Computed values

Task: estimate the r²SCAN result for Ti2PbCaO6 (Amm2) (remark: doubtful: two programs disagree under PBEsol).
Answer: isotropically averaged linear thermal expansion coefficient (TEC) at 300 K 4.066 10⁻⁶/K and Grüneisen parameter at 300 K 0.269